Computed values

Formula & Space group & Theory & Electrons part of heat capacity [J/(mol K)] \\
\hline
tetragonal Ca$_5$Ga$_3$ & #140 & r2SCAN & 4.0 \\
trigonal Ag$_3$O & #162 & r2SCAN & 0.4 \\